Simulation summary

According to r²SCAN, the (001) surface of Ba2GeO4 [P21/c] (ending in Ba over O, from the bulk band edges) has a surface ionization energy of 4.43 eV.